DFT results

| Crystal | Space group | Theory | Result |
|---|---|---|---|
| Nb₈Pd | Fmmm | GFN1-xTB (tight binding) | conventional cell volume (36 atoms) 664.5 Å³; volume per atom 18.46 Å³ |
| Ge₂HfSnO₆ | P4/mmm | r2SCAN+rVV10 | conventional cell volume 131.5 Å³; number of formula units Z 1 |
| CuCo₃S₈ | R3̄ | DFT-r2SCAN | conventional cell volume (hexagonal axes) 521.6 Å³; number of atoms in the cell 36; volume per atom 14.49 Å³ |
| Al₂BP₂As | I4̄m2 | DFT-PBEsol | conventional cell volume (12 atoms) 216.0 Å³; volume per atom 18.00 Å³ |
| ordered Sr₀.₄Ca₀.₆ | Fdd2 | DFT-r2SCAN | conventional cell volume 1939 Å³; number of atoms in the cell 40 |
| MnFeCo₃Ni₃ | P4mm | AM05 | conventional cell volume 83.92 Å³; number of formula units Z 1; volume per atom 10.49 Å³ |
| Zr₂AuHg | Fmmm | DFT-PBEsol | conventional cell volume (16 atoms) 314.6 Å³ |
| ErCrF6 | P312 | r2SCAN+U | conventional cell volume (8 atoms) 107.7 Å³ |
| Cr6Al2GaB6 | C2/m | DFT-r2SCAN | conventional cell volume 280.2 Å³; number of formula units Z 2; volume per atom 9.340 Å³ |
| FeTi2(PO4)3 | R-3c | r2SCAN+U | conventional cell volume (hexagonal axes, Z = 6) 1327 Å³; volume per atom 12.29 Å³ |
| InAlP₂ | Pmn2₁ | DFT-r2SCAN | conventional cell volume 183.6 Å³; number of formula units Z 2 |
| HgZnS2 | P63mc | PET-OMat-S (machine-learned potential) | conventional cell volume (8 atoms) 187.3 Å³ |